First-principles data

1. a-As-Se-Ge (37 at.% Se and 24 at.% Ge, balance As): r²SCAN+rVV10 (remark: a learned potential made the glass; this method failed its lab check; its conductivities tend to be low) AF thermal conductivity at 100 K 0.149 W/m-K, AF thermal conductivity at 150 K 0.160 W/m-K, AF thermal conductivity at 200 K 0.164 W/m-K, AF thermal conductivity at 250 K 0.166 W/m-K, AF thermal conductivity at 400 K 0.169 W/m-K, AF thermal conductivity at 500 K 0.170 W/m-K
2. Sr3O2(SO4) in #36, H in an interstitial position: the study of a defect (r²SCAN, against HSE06's band edges) E_form (mid-gap Fermi level, growth conditions favoring the defect) 0.43 eV